Calculated properties

| formula | symmetry | case | expt. | theory | remark | result |
|---|---|---|---|---|---|---|
| Ag5F2O4P | Amm2, No. 38 | uniaxially strained by +1.5% along [100] | - | HSE06 hybrid DFT | - | computed minimum vertical band gap 1.986 eV; strain energy per atom 0.667 meV atom⁻¹; uniaxial stress (tension positive) 0.991 GPa |
| SnO | Pca21 | at 6 GPa | SnO (P4/nmm) at ambient pressure: smallest direct gap 2.27 eV | HSE06 hybrid DFT | - | computed minimum vertical band gap 2.095 eV |
| Ca2HgF6 | Immm | +2.4% biaxial strain in the (001) plane | - | DD-RSH-CAM | - | computed minimum vertical band gap 8.756 eV |
| Cs3F2Br | P-3m1 | -3% biaxial strain in the (10-10) plane | - | HSE12+SOC | - | computed minimum vertical band gap 5.786 eV |
| MgO8P2Pb | C2/m, No. 12 | - | - | PBEsol+D3(BJ) | - | computed minimum vertical band gap 1.360 eV |
| Cd2HgMgS4 | I-42m, No. 121 | - | - | DFT-LDA | - | computed minimum vertical band gap 0.974 eV |
| S3SeSn2 | C2/m, No. 12 | - | - | r2SCAN+D3(BJ) | - | computed minimum vertical band gap 1.133 eV |
| Cu2GaSbSe4 | I-42m | - | - | HSE06 hybrid DFT | - | computed minimum vertical band gap 1.239 eV |
| Cs2RbScF6 | - | (110) film, about 13 Å thick (on the ordered crystal's own axes), with H for the outermost F | - | HISS+SOC | - | computed minimum vertical band gap 4.536 eV |
| I2La2Pb | P-3m1, No. 164 | atomically thin sheet, 2 monolayers | - | r2SCAN+D3(BJ) | - | computed minimum vertical band gap 0.632 eV |
| Sr4Li3AgTe4F4 | I-42m | -1% uniaxial strain along [110] | - | HSE06 hybrid DFT | - | computed minimum vertical band gap 3.295 eV |
| Ca2S4SeZn3 | I-4m2, No. 119 | - | - | HSE06 hybrid DFT | - | computed minimum vertical band gap 3.145 eV; harmonic average of the effective mass of holes over crystal directions 1.359 m_e |
| As2CaGe | I-42d, No. 122 | P = 0.5 GPa | - | PBEsol+SOC | doubtful: the gap is so narrow that the bands may be crossed or inverted | computed minimum vertical band gap 0.543 eV |
| YLuS3 | Cmcm | - | - | HSE06 hybrid DFT | - | computed minimum vertical band gap 2.025 eV |
| wurtzite magnesium telluride | P6_3mc, No. 186 | uniaxially strained by -1% along [11-20] | unstrained MgTe (β, wurtzite, P63mc): band gap 3.49 eV (direct) | DD-PBE0 | - | computed minimum vertical band gap 3.657 eV |
| Ag2HgS2Se2Sn | Fmm2, No. 42 | -1.2% isotropic strain within the (001) plane | - | PBEsol0 | - | computed minimum vertical band gap 1.119 eV |
| GaAl2As2P | I-4m2 | - | - | HLE17 | - | computed minimum vertical band gap 1.964 eV |
| InAl2GaAs2Sb2 | Pm | +1.5% biaxial strain in the (010) plane, other dimensions held | - | HISS+SOC | - | computed minimum vertical band gap 0.801 eV; strain energy per atom 5.878 meV atom⁻¹; mean biaxial stress (tension positive) 2.264 GPa |
| ZrSnC2 | P3m1 | - | - | HSE06 hybrid DFT | - | computed minimum vertical band gap 2.408 eV; harmonic average of the effective mass of holes over crystal directions 0.822 m_e |
| PbZn3Se2Te2 | Amm2 | - | - | DD-r2SCANH | - | computed minimum vertical band gap 2.221 eV |
| Ag2Rb2S4Th | C2/m, No. 12 | using the K2Ag2ThS4 cell parameters | - | HSE06 hybrid DFT | - | computed minimum vertical band gap 2.344 eV |
| HgRb2Se | Fm-3m, No. 225 | using the Cs2HgSe cell parameters | - | evGW0@r2SCAN | - | computed minimum vertical band gap 2.964 eV |
| CdHg3Mg4S2Se6 | Cm | +2% uniaxial strain along [010] | - | GW (G0W0@r2SCAN) | - | computed minimum vertical band gap 1.040 eV |
| AlGaN2 | R-3m, No. 166 | P = 9 GPa | - | HSE06 hybrid DFT | - | computed minimum vertical band gap 4.267 eV |
| C4Hf2SiZr (11-20) | P3m1, No. 156 | slab thickness = 3.5 Å | - | DFT (PBEsol) | - | computed minimum vertical band gap 1.029 eV |
| Be3Cd5Se6Te2 | R3m, No. 160 | - | - | HSE06 hybrid DFT | - | computed minimum vertical band gap 0.847 eV |
| HKNaP | P3m1, No. 156 | uniaxially strained by +1.5% along [11-20] | - | BEEF-vdW | - | computed minimum vertical band gap 1.248 eV |
| AlBN2 | Cm, No. 8 | - | - | rev-vdW-DF2 | - | computed minimum vertical band gap 2.842 eV |
| As4PbSe7 | P-3m1, No. 164 | - | - | r2SCAN0 | - | computed minimum vertical band gap 1.422 eV |
| FLuO3Se | P-1, No. 2 | ε_biax = -1.5% in the (001) plane, all other strains zero | - | HSE06 hybrid DFT | doubtful | computed minimum vertical band gap 5.541 eV; strain energy per atom 4.963 meV atom⁻¹; mean biaxial stress (tension positive) -2.966 GPa |
| H6Li2O6Pt | P-3, No. 147 | - | - | B1WC | - | computed minimum vertical band gap 4.403 eV |
| Al2BeN4Si | I-42m, No. 121 | - | - | WC | - | computed minimum vertical band gap 3.329 eV |